Crystal & Space group & Case & Functional & Result \\
\hline
BaAgAs & P6$_3$/mmc & element: Ba & PBEsol, harmonic & PBEsol first phonon gap edge ratio (upper/lower, 1 if gapless) 1.2; ZPE (PBEsol) 19.1 meV atom⁻¹; S$_{vib}$ (298 K, PBEsol) 135.0 J/(mol K); PBEsol barium phonon band center 82 cm⁻¹; mean force constant of Ba (PBEsol) 59 N/m; single-axis r.m.s. vibration amplitude of barium at 0 K calculated with the PBEsol functional 0.0404 Å \\
BaAcGaO$_4$ & I4mm & - & r2SCAN, harmonic & ratio of the frequencies just above and just below the lowest phonon gap in r2SCAN (1 for a gapless spectrum) 1; zero-point energy (r2SCAN) 49.4 meV atom⁻¹; r2SCAN phonon entropy S$_{ph}$(298 K) 178.5 J/(mol K) \\